## CdSbS$_{2}$Cl (Pnma), F$_{S}$ center, Wyckoff 4c, x = 0.05, y = 0.25, z = 0.61, in the chemical potential limit that most favors the defect
r2SCAN with HSE06 band edges results
remark: further charges may be stable
defect formation energy at the valence band maximum (q = +1): -0.84 eV
defect formation energy at the valence band maximum (q = -1): 2.98 eV

## rutile GeO$_{2}$, As$_{Ge}$ center, at the chemical potential limit most favorable to the defect
r2SCAN with HSE06 band edges results
remark: further charges may be stable
defect formation energy at the valence band maximum (q = +1): -2.01 eV
defect formation energy at the valence band maximum (q = -1): 5.41 eV

## MgHgCd$_{2}$S$_{4}$ (I$\bar{4}$2m), v$_{S}$ center, at the chemical potential limit most favorable to the defect
r2SCAN+rVV10 with HSE06 band edges results
defect formation energy at the valence band maximum (q = +2): -0.07 eV
defect formation energy at the valence band maximum (q = +1): 1.49 eV
defect formation energy at the valence band maximum (q = 0): 1.93 eV
defect formation energy at the valence band maximum (q = -1): 4.45 eV
defect formation energy at the valence band maximum (q = -2): 6.87 eV

## tetragonal zircon BiVO$_{4}$ (I4$_{1}$/amd), Cl$_{O}$ center, at the chemical potential limit most favorable to the defect
r2SCAN with HSE06 band edges results
remark: further charges may be stable
defect formation energy at the valence band maximum (q = +1): -0.44 eV
defect formation energy at the valence band maximum (q = 0): 2.21 eV

## ZnBe$_{3}$Te$_{4}$ (P$\bar{4}$3m), Al$_{Be}$ center, at the chemical potential limit most favorable to the defect
r2SCAN with HSE06 band edges results
defect formation energy at the valence band maximum (q = +1): -0.75 eV
defect formation energy at the valence band maximum (q = -1): 4.11 eV

## SrZnO$_{2}$ (Pnma), v$_{O}$ center, Wyckoff 4c, x = 0.05, y = 0.25, z = 0.74, in the chemical potential limit that most favors the defect
r2SCAN with HSE06 band edges results
remark: further charges may be stable
defect formation energy at the valence band maximum (q = +2): -2.90 eV
defect formation energy at the valence band maximum (q = +1): -0.68 eV
defect formation energy at the valence band maximum (q = 0): 1.75 eV

## Rb$_{2}$PbO$_{3}$ (Pnma), Cr$_{Pb}$ center, at the chemical potential limit most favorable to the defect
r2SCAN with HSE06 band edges results
remark: further charges may be stable
defect formation energy at the valence band maximum (q = +1): -0.35 eV
defect formation energy at the valence band maximum (q = 0): 1.77 eV

## Be$_{2}$PN$_{3}$ (Cmc2$_{1}$), v$_{Be}$ center, at the chemical potential limit most favorable to the defect
r2SCAN with HSE06 band edges results
defect formation energy at the valence band maximum (q = +2): 4.31 eV
defect formation energy at the valence band maximum (q = -1): 6.67 eV
defect formation energy at the valence band maximum (q = -2): 9.23 eV